When the 2D heterostructure MoO<sub>3</sub>/PdSe<sub>2</sub> is calculated with r²SCAN+rVV10 (remark: unreliable, as it has next to no gap), the E<sub>b</sub> is 11.8 meV/Å^2, the interface spacing is 2.87 Å and the interface dipole is 1.31 eV.

When the 2D heterostructure PtTe<sub>2</sub>/GeS is calculated with r²SCAN+rVV10, the E<sub>b</sub> is 19.7 meV/Å^2, the interface spacing is 3.31 Å and the interface dipole is -0.0254 eV.

When WSeS on HfSSe is calculated with r²SCAN+rVV10, the E<sub>b</sub> is 15.64 meV/Å^2, the interface spacing is 3.456 Å and the interface dipole is -0.017 eV.

We ran r²SCAN+rVV10 on WSe2 on Mo0.25W0.75S2 and found that its E<sub>b</sub> is 17.7 meV/Å^2, its interface spacing is 3.50 Å and its interface dipole is -0.0269 eV.

When the 2D heterostructure HfNCl/BiITe is calculated with r²SCAN+rVV10, the E<sub>b</sub> is 11.34 meV/Å^2, the interface spacing is 3.575 Å and the interface dipole is -0.074 eV.

When the 2D heterostructure GaS/Mo<sub>0.5</sub>W<sub>0.5</sub>Se<sub>2</sub> is calculated with r²SCAN+rVV10, the E<sub>b</sub> is 14.8 meV/Å^2, the interface spacing is 3.52 Å and the interface dipole is -0.0269 eV.

When the 2D heterostructure MoS<sub>2</sub>/Mo<sub>0.75</sub>W<sub>0.25</sub>Se<sub>2</sub> is calculated with r²SCAN+rVV10, the E<sub>b</sub> is 17.52 meV/Å^2, the interface spacing is 3.481 Å and the interface dipole is 0.024 eV.